{"compound": "TaSn3S8", "space_group": "C2/m", "method": "rVV10", "unit cell volume [Å³]": 556.7, "number of formula units Z": 2, "volume per atom [Å³]": 23.19}
{"compound": "C15 Ir2Zr", "method": "r²SCAN", "cell volume [Å³]": 402.7, "number of formula units Z": 8, "volume per atom [Å³]": 16.78}